Computed values

With r²SCAN, we obtain for CaCd2Ga2N4 (space group Cm) a mass density of 6.150 g/cm3, a mean nearest-neighbour (NN) spacing of 2.072 angstrom, a unit-cell edge length a of 11.94 angstrom, a b-axis lattice constant of 3.335 angstrom, a length of lattice vector c of 8.316 angstrom and a conventional unit cell angle β of 131.3 deg.

With a learned potential, we obtain for a-Si0.92Sc0.08O1.06N0.6 a ρ of 2.661 g/cm3, an atomic density of 77.786 atoms/nm³ and an average cation coordination number of 4.092.

With r²SCAN+U, we obtain for NbV3O8 (space group Cm) a mass density of 4.25 g/cm3 and a signed distance to the hull of all other phases (positive above) of 30 meV per atom.

With r²SCAN, we obtain for CdNb2O6 (space group Pbcn) a mass density of 5.84 g/cm3, a signed distance to the hull of all other phases (positive above) of -46 meV per atom and a cohesion energy of 6.05 eV/atom. Measurements on it find a density of 5.93 g/cm³ (single crystal, 290 K).

With r²SCAN, we obtain for Cs2Sc(HPO3)2F (space group P-3m1) a mass density of 3.34 g/cm3, a signed distance to the hull of all other phases (positive above) of 79 meV per atom and a cohesion energy of 4.84 eV/atom.

With GGA-PBEsol, we obtain for MgNi2H4 (space group Cmcm) a mass density of 4.97 g/cm3, a signed distance to the hull of all other phases (positive above) of 69 meV per atom and a density of states at the Fermi level of 0.15 per eV per atom.

With r²SCAN+rVV10, we obtain for a-Hf0.7Lu0.3O0.74N0.74 (remark: a learned potential made the glass) a ρ of 10.0 g/cm3.

Calculations on KBO2 (space group R-3c) with r²SCAN yield a mass density of 2.40 g/cm3, a signed distance to the hull of all other phases (positive above) of -49 meV per atom and a cohesion energy of 5.65 eV/atom. Measurements on it find a density of 2.3 g/cm³ (298 K).

Calculations on a-Ga0.64In0.36O1.5 with r²SCAN+rVV10 (remark: a learned potential made the glass) yield a ρ of 5.868 g/cm3, a Young modulus of 115.838 GPa, an average cation coordination number of 4.925, a bond length (mean) of 1.993 angstrom and a ΔE_form of -1.928 eV/atom.

Calculations on Ag2MnF6 (space group P4_2/mnm) with r²SCAN+U yield a mass density of 4.86 g/cm3.

With r²SCAN, we obtain for Co3Ge7 (space group Im-3m) a mass density of 7.90 g/cm3, a signed distance to the hull of all other phases (positive above) of 102 meV per atom, a cohesion energy of 4.09 eV/atom and a density of states at the Fermi level of 0.17 per eV per atom.

Calculations on InAl2P2N (space group Imm2) with r²SCAN yield a mass density of 3.710 g/cm3, a mean nearest-neighbour (NN) spacing of 2.098 angstrom, a unit-cell edge length a of 3.770 angstrom, a b-axis lattice constant of 11.06 angstrom, a length of lattice vector c of 5.254 angstrom and a mean distance d_avg of the 4 nearest atoms from the N site of 2.068 angstrom.

Calculations on Nb4IrRhAl6 (space group P-3m1) with r²SCAN yield a mass density of 7.445 g/cm3, a mean nearest-neighbour (NN) spacing of 2.600 angstrom, a unit-cell edge length a of 5.186 angstrom, a length of lattice vector c of 7.934 angstrom, a mean bond length at the Ir site for 6-fold coordination of 2.511 angstrom and a mean bond length at the Rh site for 6-fold coordination of 2.489 angstrom.

With r²SCAN, we obtain for BaSrScAsO6 (space group F-43m) a mass density of 5.910 g/cm3, a mean nearest-neighbour (NN) spacing of 2.069 angstrom, a unit-cell edge length a of 7.913 angstrom and a mean distance d_avg of the 6 nearest atoms from the Sc site of 2.101 angstrom.

Calculations on Ba7SrAu3 (space group Cm) with r²SCAN+rVV10 yield a mass density of 4.87 g/cm3.

With r²SCAN, we obtain for Ta2Ir6B (space group Fm-3m) a mass density of 19.95 g/cm3, a signed distance to the hull of all other phases (positive above) of 113 meV per atom, a cohesion energy of 7.78 eV/atom and a density of states at the Fermi level of 0.44 per eV per atom.

Calculations on a-Si0.81B0.19O1.71N0.13 with r²SCAN+rVV10 (remark: a learned potential made the glass) yield a ρ of 2.183 g/cm3, a Young modulus of 59.939 GPa, an average cation coordination number of 3.783, a bond length (mean) of 1.594 angstrom and a ΔE_form of -2.713 eV/atom.

With r²SCAN, we obtain for InTiWN2 (space group Cmcm) a mass density of 9.16 g/cm3, a cohesion energy of 5.83 eV/atom and a density of states at the Fermi level of 0.37 per eV per atom.

With GGA-PBEsol, we obtain for Sc2GaTe (space group Cmcm) a mass density of 5.49 g/cm3, a signed distance to the hull of all other phases (positive above) of -4 meV per atom and a density of states at the Fermi level of 0.75 per eV per atom.

With r²SCAN+rVV10, we obtain for thallium antimony telluride (TlSbTe2) (space group R-3m) a mass density of 7.22 g/cm3, a signed distance to the hull of all other phases (positive above) of -27 meV per atom and a cohesion energy of 2.76 eV/atom. Measurements on it find a density of 7.34 g/cm³ (X-ray density).

With r²SCAN, we obtain for Pt5Cd2AlSi7 (space group Cmm2) a mass density of 9.41 g/cm3, a signed distance to the hull of all other phases (positive above) of 42 meV per atom, a cohesion energy of 4.95 eV/atom and a density of states at the Fermi level of 0.25 per eV per atom.

With r²SCAN+rVV10, we obtain for a-Nb2O5-TiO2-ZrO2 (molar ratio 44.9:33.3:21.7) (remark: a learned potential made the glass) a ρ of 4.46 g/cm3.

With r²SCAN, we obtain for Zr2Co17 (space group R-3m) a mass density of 8.59 g/cm3, a cohesion energy of 4.90 eV/atom and a density of states at the Fermi level of 0.76 per eV per atom.

With r²SCAN, we obtain for KBa4SiS4 (space group Pban) a mass density of 3.77 g/cm3, a signed distance to the hull of all other phases (positive above) of 26 meV per atom and a cohesion energy of 4.48 eV/atom.